DFT results

Compound	Space group	Functional	Result
strontium iron nitride (Sr<sub>2</sub>FeN<sub>2</sub>)	#139	DFT (PBE)	unit cell volume 186.8 Å³; number of formula units Z 2
lanthanum cobalt boride (LaCo<sub>4</sub>B)	#191	DFT (PBEsol)	unit cell volume 149.2 Å³; number of atoms in the cell 12
Zn<sub>2</sub>Ge<sub>2</sub>C<sub>3</sub>	#160	DFT (PBEsol)	unit cell volume (hexagonal axes, 21 atoms) 254.3 Å³
potassium barium phosphide (KBaP)	#216	PBEsol+D3(BJ)	unit cell volume 409.8 Å³; number of formula units Z 4
yttrium silicide (Y<sub>5</sub>Si<sub>3</sub>)	#193	SCAN	unit cell volume (Z = 2) 394.6 Å³; volume per atom 24.66 Å³
indium gallium selenide (In<sub>3</sub>GaSe<sub>4</sub>)	#156	r2SCAN meta-GGA	unit cell volume 235.9 Å³; number of formula units Z 1; volume per atom 29.49 Å³
In<sub>6</sub>P<sub>5</sub>As	#115	PET-OMAD-S (machine-learned potential)	unit cell volume (12 atoms) 310.4 Å³
Mg3B7O13F	R3c	r2SCAN meta-GGA	unit cell volume (hexagonal axes) 1309 Å³; number of atoms in the cell 144
MnCoRhIr	P4/mmm	r2SCAN meta-GGA	unit cell volume (Z = 2) 106.2 Å³; volume per atom 13.27 Å³
bismuth selenide (Bi<sub>4</sub>Se<sub>3</sub>)	#166	DFT (PBEsol)	unit cell volume (hexagonal axes, 21 atoms) 621.7 Å³; volume per atom 29.61 Å³
CsSrH3	Pm-3m	r2SCAN meta-GGA	unit cell volume 115.1 Å³; number of atoms in the cell 5; volume per atom 23.02 Å³
lithium copper oxide (Li<sub>3</sub>CuO<sub>3</sub>)	#136	DFT (PBE)	unit cell volume (Z = 4) 277.8 Å³